Calculated properties

formula; symmetry; case; functional; remark; result
barium manganese oxide BaMn3O6; C2/m; -; Meep, on r2SCAN; -; "wire-grid extinction ratio (ER) at λ = 248 nm 15.7 dB; wire grid polarizer transmission (248 nm) 52 %"
lanthanum zirconium nitride La4ZrN5; I4; gap: HSE06, wavelength: 248, period: 100, width: 30, height: 150; an index that was given by hand; with an index that was given by hand; "wire-grid extinction ratio (ER) at λ = 248 nm 27.4 dB; wire grid polarizer transmission (248 nm) 44 %; thin-film refractive index (n) at λ = 248 nm 2.08; film k at 248 nm 1.68"